DFT results

YAgAl (P-6m2) was studied in r²SCAN, where its heat of formation equals -0.46 eV per atom.

Within r²SCAN, a dilute Cu impurity in titanium antimonide (TiSb2) (I4/mcm) (remark: it replaces Ti; with a chemical potential of -1.25 eV for the replaced atom) is found to have a solution energy relative to the elemental solute of 1.27 eV.

Ba8AuP5 (I-4) was studied in r2SCAN+rVV10, where its minimum barium–phosphorus bond distance d_min equals 3.15 Å and its minimum barium–gold bond distance d_min equals 3.39 Å.

Within r²SCAN, Hf2Ti2MoIr3 intermetallic (I-4m2) ((001) plane strained biaxially by -0.5%) is found to have an a-axis lattice constant of 4.513 Å, a lattice parameter c of 12.65 Å, a D_calc of 14.50 g cm⁻³, an average nearest-neighbour interatomic distance of 2.751 Å, a distance from titanium to the closest atom in its first coordination shell of 2.748 Å and a longest Ti bond length in the first coordination shell of 3.191 Å.

Within PBEsol, Pb4Al6O12Te (I-43m) is found to have a heat of formation of -2.25 eV per atom.

Within PET-OMat-S (machine-learned potential), bismuth scandium indium nitride (BiSc3In2N6) (P3m1) is found to have a Hill-averaged shear modulus GH of 102.2 GPa, a Young's modulus E in the Hill approximation of 255.1 GPa, an elastic stiffness coefficient c11 of 315.0 GPa, an elastic stiffness coefficient c12 of 101.2 GPa, an elastic stiffness coefficient c13 of 88.55 GPa and an elastic stiffness coefficient c33 of 333.0 GPa.

sodium praseodymium telluride (NaPrTe2) (Fd-3m) (300 K) was studied in r2SCAN+rVV10, where its frequency at 50% cumulative lattice thermal conductivity for 100 nm grains equals 38 cm-1 and its frequency at 90% cumulative lattice thermal conductivity for 100 nm grains equals 106 cm-1.

Electrons in Sr4Bi2O (I4mm) was studied in r2SCAN + spin-orbit coupling (remark: The undoped crystal's own electrons and holes change the coefficient by 10 μV/K or more up to 10¹⁸ per cm³ at 900 K, and the second set's often at heavier doping and lower temperature too. Those values hang on the gap, and on giving electrons and holes the same relaxation time. r2SCAN usually makes a gap too narrow. HSE06 gives these bands a gap of 0.88 eV), where its maximum PF/τ at room temperature equals 3.6 ×10¹⁰ W/(m K² s), its maximum PF/τ at 600 K equals 13 ×10¹⁰ W/(m K² s) and its maximum PF/τ at 900 K equals 26 ×10¹⁰ W/(m K² s).

Within LAK, hexagonal Na3Sb (after r2SCAN+rVV10 structural relaxation) is found to have a computed direct gap Eg^dir of 1.26 eV. Experiment gives it a band gap of 1.1 eV (hexagonal, n-type photocathode).

chromium titanium tungsten oxide (CrTiWO6) (P42nm) was studied in r2SCAN+U, where its valence band edge splitting ΔEv between spin channels equals 1.28 eV and its opposite-spin conduction band edge above the CBM equals 0.48 eV.

ordered SnS1.5Te0.5 (C2/m) was studied in r2SCAN+D3(BJ), where its DOS within ~0.4 eV of EF equals 0.096 states/eV per atom and its highest Γ-point phonon frequency of the simulation cell equals 317.3 cm-1.

Within r2SCAN+rVV10, GaBi3 intermetallic (R-3m) is found to have a shear modulus G of 19 GPa and an elastic modulus (E) of 51 GPa.